[r2SCAN] orthorhombic CuGe2Sb3 (space group Imm2): V/N = 27.7 Å3/atom
[r2SCAN] hexagonal NdRhIn (space group P-62m): ħω_p (intraband, unscreened) = 3.37 eV, minimum principal-axis bare plasma energy ħω_p,min = 2.83 eV, energy of the lowest plasmon mode = 12.84 eV, solar absorptance of an opaque sample = 41 %, VLT (10 nm film) = 23 %, energy width ΔE of the hyperbolic window = 0.00 eV
[r2SCAN] orthorhombic ZnSn2O5 (space group Cmcm): ν of the strongest IR band = 385 cm⁻¹, integrated intensity of the strongest infrared absorption band = 1085 km/mol, total infrared intensity = 5313 km/mol, highest polar LO phonon frequency = 748 cm⁻¹
[r2SCAN] Sr3Ir2C (space group C2/c): ħω_p (intraband, unscreened) = 3.22 eV, minimum principal-axis bare plasma energy ħω_p,min = 1.48 eV, energy of the lowest plasmon mode = 10.07 eV, solar absorptance of an opaque sample = 55 %, VLT (10 nm film) = 47 %, energy width ΔE of the hyperbolic window = 0.00 eV
[r2SCAN] tetragonal Fe2Rh5Pd (space group I4/mmm): ħω_p (intraband, unscreened) = 5.62 eV, minimum principal-axis bare plasma energy ħω_p,min = 5.44 eV, energy of the lowest plasmon mode = 8.59 eV, plasmonic figure of merit −ε′/ε″ at 633 nm = 0.50, solar absorptance of an opaque sample = 26 %, VLT (10 nm film) = 10 %
[r2SCAN] tetragonal ScSbO4 (space group I41md), Ge_Sb, 1 in 4: net spin magnetization integrated over the cell = 1 μ_B, highest spin magnetic moment among all atomic sites = 0.235 μ_B
[r2SCAN] orthorhombic La2Ir5Ge4 (space group Fmmm): distance between the nearest iridium and germanium atoms = 2.45 angstrom, distance between the nearest lanthanum and germanium atoms = 3.27 angstrom
[r2SCAN] tetragonal La2MgIr4Si3 (space group P-4m2): reflectance at 450 nm = 46 %, reflectance at 550 nm = 46 %, reflectance at 633 nm = 47 %, reflectance at 650 nm = 48 %